* Zr2Ti3Ni4 in P21/c: r²SCAN energy above hull 43 meV/atom, cohesive energy 5.24 eV/atom, states at Fermi level 0.89 per eV per atom, unenhanced Sommerfeld coefficient 18.81 mJ/(mol K²), density 6.73 g/cm³
* Ba2NiPdN in P4/mmm, No. 123: r²SCAN energy above hull 52 meV/atom, cohesive energy 4.06 eV/atom, states at Fermi level 0.35 per eV per atom, unenhanced Sommerfeld coefficient 4.10 mJ/(mol K²), density 6.56 g/cm³
* BaRh5Sb3 in Cmcm, No. 63: r²SCAN energy above hull 0.0 meV/atom, cohesive energy 4.70 eV/atom, states at Fermi level 0.49 per eV per atom, unenhanced Sommerfeld coefficient 10.44 mJ/(mol K²), density 9.16 g/cm³, formation energy with spin-orbit coupling -0.593 eV/atom
* Zr6GaBi in Pm-3, No. 200: r²SCAN energy above hull 114 meV/atom, cohesive energy 5.19 eV/atom, states at Fermi level 0.88 per eV per atom, unenhanced Sommerfeld coefficient 16.64 mJ/(mol K²), density 7.80 g/cm³, formation energy with spin-orbit coupling -0.269 eV/atom
* ScW2Al4 in I4/mmm, No. 139: r²SCAN energy above hull 18 meV/atom, cohesive energy 5.20 eV/atom, states at Fermi level 0.41 per eV per atom, unenhanced Sommerfeld coefficient 6.86 mJ/(mol K²), density 7.49 g/cm³, formation energy with spin-orbit coupling -0.291 eV/atom
* LaPd4CuSb2 in R-3m, No. 166: r²SCAN energy above hull 100 meV/atom, cohesive energy 4.27 eV/atom, states at Fermi level 0.48 per eV per atom, unenhanced Sommerfeld coefficient 8.96 mJ/(mol K²), density 9.41 g/cm³, formation energy with spin-orbit coupling -0.600 eV/atom
* Pd2AuSn in Fm-3m, No. 225: r²SCAN energy above hull 31 meV/atom, cohesive energy 4.09 eV/atom, states at Fermi level 0.36 per eV per atom, unenhanced Sommerfeld coefficient 3.44 mJ/(mol K²), density 13.04 g/cm³, formation energy with spin-orbit coupling -0.360 eV/atom
* BaAu4Sn12 in Im-3, No. 204: r²SCAN energy above hull 0.0 meV/atom, cohesive energy 3.46 eV/atom, states at Fermi level 0.33 per eV per atom, unenhanced Sommerfeld coefficient 13.1 mJ/(mol K²), density 8.64 g/cm³, formation energy with spin-orbit coupling -0.243 eV/atom
* Chevrel-phase Mo3S4: r²SCAN energy above hull 51 meV/atom, cohesive energy 4.89 eV/atom, states at Fermi level 0.58 per eV per atom, unenhanced Sommerfeld coefficient 9.52 mJ/(mol K²), density 5.11 g/cm³ [measured: Sommerfeld coefficient = 28 mJ/(mol K²) for Mo6S8 (Chevrel, heat capacity), density = 5.2 g/cm³ (X-ray density from lattice parameters)]
* Ba2CaAuO6 in Fm-3m, No. 225: r²SCAN energy above hull 75 meV/atom, cohesive energy 4.60 eV/atom, states at Fermi level 0.84 per eV per atom, unenhanced Sommerfeld coefficient 19.9 mJ/(mol K²), density 6.78 g/cm³, formation energy with spin-orbit coupling -1.961 eV/atom
* Hf2N in Pnnm: r²SCAN energy above hull 5 meV/atom, cohesive energy 7.19 eV/atom, states at Fermi level 0.38 per eV per atom, unenhanced Sommerfeld coefficient 2.67 mJ/(mol K²), density 13.41 g/cm³, formation energy with spin-orbit coupling -1.357 eV/atom
* Hf8MoPt2 in C2/m, No. 12: r²SCAN energy above hull 81 meV/atom, cohesive energy 6.58 eV/atom, states at Fermi level 0.57 per eV per atom, unenhanced Sommerfeld coefficient 14.6 mJ/(mol K²), density 14.03 g/cm³, formation energy with spin-orbit coupling -0.413 eV/atom
* Na3YbTa4O12 in Pm: r²SCAN energy above hull 7 meV/atom, cohesive energy 6.53 eV/atom, states at Fermi level 0.20 per eV per atom, unenhanced Sommerfeld coefficient 9.6 mJ/(mol K²), density 8.12 g/cm³, formation energy with spin-orbit coupling -2.969 eV/atom
* ZrNb14W in Cmmm: r²SCAN energy above hull 41 meV/atom, cohesive energy 6.45 eV/atom, states at Fermi level 1.36 per eV per atom, unenhanced Sommerfeld coefficient 51.2 mJ/(mol K²), density 9.04 g/cm³, formation energy with spin-orbit coupling 0.030 eV/atom
* Ba4InSn3 in Pmm2: r²SCAN energy above hull 10 meV/atom, cohesive energy 3.33 eV/atom, states at Fermi level 0.41 per eV per atom, unenhanced Sommerfeld coefficient 7.68 mJ/(mol K²), density 5.22 g/cm³, formation energy with spin-orbit coupling -0.790 eV/atom
* CaAu2 in Imma, No. 74: r²SCAN energy above hull 0.0 meV/atom, cohesive energy 3.74 eV/atom, states at Fermi level 0.30 per eV per atom, unenhanced Sommerfeld coefficient 2.13 mJ/(mol K²), density 10.73 g/cm³, formation energy with spin-orbit coupling -0.762 eV/atom